DFT results

At the LDA level, a two-dimensional (2D) nanosheet of hexagonal titanium disulfide (P6$_{3}$/mmc) (1-layer slab) shows a cleavage energy of 0.31 J/m².
At the PBE+D3(BJ) level, a two-dimensional (2D) nanosheet of trigonal WSSe (P$\bar{3}$m1) (N = 5 layers) shows a cleavage energy of 0.60 J/m².